First-principles data

According to r2SCAN+rVV10, NHCl [P2] has a density of 1.77 g/cm3, an E$_{hull}$ (compound itself excluded from the hull) of 341 meV per atom and a cohesive energy of 2.91 eV atom⁻¹.
At the r2SCAN+rVV10 level, diaspore-type cobalt hydroxyfluoride shows a V/N of 9.2 Å³ per atom.